Calculated properties

KSbO3/Sr0.5Ca0.5Sn0.5Ti0.5O3, (001) orientation, at the in-plane lattice constant of SrTiO3 by a dielectric-dependent hybrid + SOC → valence-band edge of KSbO3 above that of Sr0.5Ca0.5Sn0.5Ti0.5O3 -0.221 eV, calculated energy gap of KSbO3 1.436 eV, calculated energy gap of Sr0.5Ca0.5Sn0.5Ti0.5O3 5.179 eV
La0.5Bi0.5LuO3/LaLuO3 on La0.5Bi0.5LuO3(001) by a dielectric-dependent hybrid + SOC → valence-band edge of La0.5Bi0.5LuO3 above that of LaLuO3 0.363 eV, calculated energy gap of La0.5Bi0.5LuO3 3.99 eV, calculated energy gap of LaLuO3 6.58 eV